Computed values

formula, symmetry, functional, theoretical VBM–CBM gap [eV]
KZn2AlS4, I-42m, mBJ, 3.3
Mg2CrNb2O8, "C2/c, no. 15", HSE06 hybrid DFT, 0.8
BaTa2O3(AsO4)2, "R-3m, no. 166", HSE06 hybrid DFT, 4.4
NaLuO2, "P63/mmc, no. 194", HSE06 hybrid DFT, 5.3